Calculated properties

rhombohedral In3Ga2AsSb4 (No. 160) / GGA-PBEsol / lowest optical phonon at the zone centre (negative if imaginary) 26.17 cm⁻¹
orthorhombic Rh5Sn (No. 65) / mBEEF / calculated band gap 0.00 eV
tetragonal Sc2ZnGa2 (No. 127) / r²SCAN / energy of formation -0.60 eV per atom
PrOsSi (I41md) / r²SCAN (remark: 4f moments left out) / net moment 0.00 μB per atom
Ag2Al2SeS3 (C2) / MACE-MPA-0 (machine-learned potential) / lowest optical phonon at the zone centre (negative if imaginary) 33.24 cm⁻¹
Pt2Se3 (R-3m) / vdW-DF3-opt1 / density of states within about 0.2 eV of the Fermi level 0.264 states/eV per atom
C2H7N4NaO2 (Pnma) / r2SCAN+rVV10 (remark: has imaginary modes; without LO-TO splitting) / top optical phonon 3577 cm⁻¹
rhombohedral NaSbO3 (No. 167) / HSE / calculated least direct gap 2.82 eV / calculated band gap with spin-orbit coupling 2.82 eV [lab value: NaSbO3 (ilmenite, R-3): band gap = 3.6 eV]
Ba5Si3F (I4/mcm) / r²SCAN / energy of formation -1.08 eV per atom
SrTiSi3O9 (P-6c2) / r²SCAN / static permittivity 10.6
orthorhombic Mg2BiH (No. 62) / r2SCAN shifted to the HSE06 gap / calculated onset above band gap 0.36 eV / onset of direct absorption at 10 per μm 2.01 eV / direct absorption at 589 nm 13 per μm / efficiency of an ideal solar cell 0.5 μm thick by direct absorption 22.2 %
brownmillerite-type Ca2Al2O5 / HSE / calculated band gap 5.31 eV
monoclinic Ir3PtGe4 (No. 6) / r²SCAN / calculated band gap with spin-orbit coupling 0.00 eV
monoclinic Ba2Sc2O5 (No. 12), constrained to the Sr2Sc2O5 lattice / r²SCAN (remark: doubtful) / hole mass (harmonic mean over directions) 1.520 m_e
rhombohedral Cm4Si3S12 (No. 161) / r²SCAN / mean Bader basin volume (Cm) 19.5 Å³ / mean Bader basin volume (Si) 5.5 Å³ / mean Bader basin volume (S) 26.7 Å³
monoclinic Y2Al3Si2 (No. 12) / r²SCAN / density 3.92 g/cm³ / energy above competing phases -3 meV/atom / cohesive energy 4.63 eV/atom / states at Fermi level 0.27 per eV per atom
tetragonal Y3CuNi2 (No. 123) / MACE-MPA-0 (machine-learned potential) / bulk modulus 75 GPa
monoclinic Na3PaSn2S6 (No. 12) / r²SCAN / mean Bader basin volume (Na) 9.7 Å³ / mean Bader basin volume (Pa) 18.9 Å³ / mean Bader basin volume (Sn) 22.3 Å³ / mean Bader basin volume (S) 32.2 Å³
triclinic LuWO4Cl (No. 2) / r²SCAN / energy of formation -2.80 eV per atom
monoclinic Y2Ni5B4 (No. 12) / r²SCAN / shear modulus 82.8 GPa / Young's modulus 213 GPa / Poisson ratio 0.29 / density 6.59 g/cm³ / hydrostatic bulk modulus 167 GPa / universal anisotropy index 0.63
rhombohedral La3Rh7Au2 (No. 166) / r²SCAN / colour CIELAB (L*) 81 / colour CIELAB (a*) 1 / colour CIELAB (b*) 4 / colour CIELAB (C*) 4
GeAs2O4 (P21/c), F on O's site, site 4e at 0.17 0.7 0.52 / r2SCAN with HSE06 band edges (remark: further charges may be stable) / unpaired electrons (charge +1) 0.00 / unpaired electrons (charge 0) 1 / unpaired electrons (charge -1) 0.00
orthorhombic AgCrSnSe4 (No. 74), T = 600 K / r²SCAN / lattice thermal conductivity 1.4 W/(m K) / isotopically pure lattice thermal conductivity 1.4 W/(m K) / lattice thermal conductivity in 100 nm grains 1.0 W/(m K) / lattice thermal diffusivity 0.84 mm²/s / isochoric heat capacity 1.71 MJ/(m³ K) / heat capacity weighted anharmonic linewidth percent of frequency 4.3
orthorhombic TiNb2WN4 (No. 25) / GGA-PBEsol / elastic Debye temperature 717.2 K
orthorhombic GeW2O6 (No. 63) / r²SCAN / energy of formation -2.00 eV per atom
orthorhombic SrNiAs2 (No. 63) / r2SCAN+rVV10 / density 6.24 g/cm³ / energy above competing phases -9 meV/atom / cohesive energy 4.07 eV/atom / states at Fermi level 0.32 per eV per atom
trigonal Mg2Hg2S3Se (No. 156) / PBEsol+D3 / hole mass (harmonic mean over directions) 0.263 m_e
Na2PdP2O7 (C2/c), interstitial H / r2SCAN with HSE06 band edges / transition level above valence band (+1/0) 2.37 eV / transition level below conduction band (+1/0) 1.32 eV / transition level above valence band (0/-1) 2.74 eV / transition level below conduction band (0/-1) 0.96 eV
cubic AgBC4N4 (No. 215) / GGA-PBEsol / volume 18.4 Å³ per atom
rhombohedral NiPS3 (No. 148) / r2SCAN+rVV10 / mean on site force constant (Ni) 95 N/m / mean on site force constant (P) 376 N/m / mean on site force constant (S) 160 N/m
monoclinic NiRuS4(010) surface (No. 14) / r²SCAN (remark: on (010), C next to Ru, H to S) / barrier to splitting gaseous CH4 in r2SCAN 1.94 eV / barrier to splitting adsorbed CH4 in r2SCAN 2.11 eV / transition-state energy for splitting CH4 in r2SCAN 1.94 eV
monoclinic Co4Rh3Ir2 (No. 12) / r²SCAN / calculated band gap with spin-orbit coupling 0.00 eV